First-principles data

## La1.25Gd0.75CuO4 (I4/mmm, #139), randomly mixed alloy
r²SCAN results
E_form: -2.87 eV atom⁻¹

## InAl3N4(001) (Cm, #8), Al-terminated, with N and N beneath, from the bulk band edges
HSE results
E_vac − E_CBM: 2.44 eV

## chalcopyrite CuGaTe2
r²SCAN, quasi-harmonic to first order results
r2SCAN-calculated average linear thermal expansivity at T = 300 K: 10.3 ppm/°C
mean α_L (r²SCAN, 300–1000 K): 10.7 ppm/°C
thermodynamic Gruneisen parameter γ_th at T = 300 K from the r2SCAN meta-GGA: 1.15
r2SCAN thermal pressure coefficient at 300 K: 1.67 MPa/K
lab value: linear thermal expansion coefficient 6.9 10⁻⁶/K (chalcopyrite, 300 K)

## Mg2Pd3Sn (Cmmm, #65)
r²SCAN results
L*: 76
a*: 8
CIELAB b*: 9
C* (CIELAB color): 12

## Ca4Ru6O19 (I23, #197)
r²SCAN and HSE06 results
frequency ω of the strongest infrared-active mode: 498 cm⁻¹
integrated intensity of the strongest infrared absorption band: 14009 km/mol
total intensity of the IR-active modes: 43199 km/mol
frequency of the highest polar LO mode: 708 cm⁻¹

## BAsO3Se (P21)
r²SCAN+rVV10 results
volume per atom: 16.6 Å³/atom

## Au6InSn2 (C2/m, #12), +0.75% shear strain between [100] and [010]
BEEF-vdW results
theoretical E_gap: 0.00 eV

## HfPt6Cu (P4/mmm, #123), V_{Hf}⁰, 32-atom cell
SOGGA results
near-Fermi-level density of states (DOS, window half-width ≈ 0.4 eV): 0.880 states/eV per atom

## ZnMn4S8 (F-43m)
r²SCAN results
spontaneous magnetization: 0.67 T
spin polarization at E_F: 100 %

## Hf2MoAu (P4/mmm, #123)
r²SCAN results
Hf quadrupolar asymmetry parameter η_Q: 0.00
highest nuclear quadrupole resonance frequency of hafnium: 127 MHz
EFG tensor eigenvalue V_zz for Mo: 11.4 ×10²¹ V/m²
Mo quadrupolar asymmetry parameter η_Q: 0.00

## KCrF3 (C2/m), (021) surface, ending in 2 F over F
r²SCAN+U results
m_loc of the uppermost Cr sites: 2.96 μB

## TaCr3Ga2C2 (P3m1)
r²SCAN results
n(Ga 4p) per atom summed over filled states: 2.2
mean energy of the filled gallium 4p states measured from the Fermi level: -3.35 eV
n(C 2p) per atom summed over filled states: 3.3
mean energy of the filled carbon 2p states measured from the Fermi level: -4.69 eV

## LaCuAgGe2 (I-4m2)
GGA-PBEsol results
lowest zone-centre optic mode frequency (negative when imaginary): 54.91 cm⁻¹
ρ_ab (phonon-limited, 300 K): 15.94 μΩ cm
phonon-limited resistivity along the c axis at 300 K: 15.26 μΩ cm
dimensionless electron–phonon coupling λ_el-ph: 0.286
conduction-electron mean free path at 300 K: 12.36 nm

## A15 Mo3Sn (Pm-3n), (310) surface
r²SCAN results
specific surface energy: 2.33 J/m²

## La6Ti2O5S8 (P21/m, #11)
r²SCAN results
theoretical smallest direct band-gap energy E_g,dir: 1.70 eV

## CaZrHf2O7 (C2, #5)
HSE results
theoretical E_gap: 6.15 eV

## RhNi4(110) (I4/m, #87), 11.9 Å film
r²SCAN+rVV10 results
theoretical E_gap: 0.00 eV

## RuFeO3 (R3c, #161)
CHGNet 0.3.0 (machine-learned potential) results
remark: doubtful: it relaxed to a cell whose proportions differ from the given one's by over 8%
bulk elastic modulus: 150 GPa

## Rb2PuTa2O7 (I4/mmm, #139)
r²SCAN results
E_form: -2.90 eV atom⁻¹

## rhombohedral Al4C3(0001)/trigonal CaI2(0001) heterojunction
r²SCAN+rVV10 with HSE06 band edges results
hole barrier from Al4C3 into CaI2: 2.05 eV
electron barrier from CaI2 into Al4C3: -0.0839 eV

## Ga4VO8 (C2/m), u: 3.7, j: 0.46, bands: r2scan, kelvin: 600
r²SCAN+DMFT on the frontier bands at 600 K with U = 3.7 eV and J = 0.46 eV, paramagnetic results
band gap in the paramagnetic state (frontier-band DMFT): 2.2 eV
single-axis long-lived local moment of the paramagnetic phase with the frontier bands treated in DMFT: 1 μB

## BiMoO4 (Cmcm, #63)
r²SCAN results
E_form: -1.83 eV atom⁻¹

## ZrTa3N6 (P21/m, #11), V_{N}⁰, N-rich
r²SCAN results
formation enthalpy: 1.63 eV

## tetragonal NbP(103)/eulytite-type Bi4Ge3O12(110) junction
r²SCAN+rVV10 results
remark: this method failed a lab check: work of separation
work per unit area to separate the interface into two free surfaces: 1.07 J/m²

## RbVBr3 (P-3c1)
r²SCAN+U+rVV10 results
magnetic transition temperature from mean-field theory (MFT): 384 K
asymptotic Curie temperature: -402 K

## YCoB2 (Pnma, #62)
r²SCAN results
vibrational Helmholtz energy A_vib at 50 K: 72 meV atom⁻¹
vibrational Helmholtz energy A_vib at 100 K: 70 meV atom⁻¹
vibrational Helmholtz energy A_vib at 200 K: 62 meV atom⁻¹
vibrational Helmholtz energy A_vib at 298 K: 47 meV atom⁻¹
vibrational Helmholtz energy A_vib at 600 K: -34 meV atom⁻¹
vibrational Helmholtz energy A_vib at 1000 K: -197 meV atom⁻¹

## Pd6Au2BP (R-3, #148)
r²SCAN results
shear modulus G: 39.1 GPa
E: 109 GPa
ν: 0.39
calculated density: 11.8 g/cm3
bulk modulus −V(∂P/∂V): 165 GPa
A^U: 1.6

## TiNi6Al (P4/mmm)
r²SCAN results
EFG tensor eigenvalue V_zz for Ti: 0.50 ×10²¹ V/m²
Ti quadrupolar asymmetry parameter η_Q: 0.00
magnitude of C_Q(Ti): 3.00 MHz
highest nuclear quadrupole resonance frequency of titanium: 0.644 MHz
EFG tensor eigenvalue V_zz for Al: -0.03 ×10²¹ V/m²

## NbWTe4 (Cm, #8)
r²SCAN+rVV10 results
C46: -17.3 GPa

## diamond cubic Si (Fd-3m), Au on Si's site next to B on Si's site
HSE results
remark: at or just beyond a band edge in HSE06
double donor level (2+/1+) above E_v: -0.07 eV
double donor level (2+/1+) below E_c: 1.21 eV

## BaSn2O2(OH)2 (P21/m, #11), p-type carriers
r²SCAN + spin-orbit coupling results
S (300 K, doping 1e+18 cm⁻³): 602 uV/K
S (300 K, doping 1e+19 cm⁻³): 404 uV/K
S (300 K, doping 1e+20 cm⁻³): 211 uV/K
S (300 K, doping 1e+21 cm⁻³): 57 uV/K

## HgBeSe2 (I-42d), electrons
HSE06 + spin-orbit coupling results
S (900 K, doping 1e+18 cm⁻³): -408 uV/K
S (900 K, doping 1e+19 cm⁻³): -219 uV/K
S (900 K, doping 1e+20 cm⁻³): -85 uV/K